Calculated properties

TiMoGeC<sub>3</sub> (P3m1) by DFT (PBEsol) => cell volume (12 atoms) 149.6 Å³
Cr<sub>2</sub>B<sub>3</sub> (Cmcm) by r2SCAN meta-GGA => unit-cell volume (Z = 4) 161.0 Å³, volume per atom 8.050 Å³
Sr<sub>2</sub>Ga (Pnma) by DFT (PBEsol) => volume of the unit cell 412.2 Å³, number of formula units Z 4
TaRuC (P-62m) by MS0 => unit cell volume (9 atoms) 104.7 Å³